- W3MoO12 (space group Pmmm): PET-MAD-S 1.6 (machine-learned potential) conventional cell volume 218.5 Å³, number of formula units Z 1, volume per atom 13.66 Å³
- RbCu2VS4 (space group Ama2): r2SCAN conventional cell volume 734.3 Å³, number of atoms in the cell 32
- scandium(III) telluride (space group #167): PBEsol conventional cell volume (hexagonal axes) 876.6 Å³, number of formula units Z 6
- La5Bi2Th3SbO8Te (space group #99): HSE06 conventional cell volume 437.6 Å³, number of atoms in the cell 20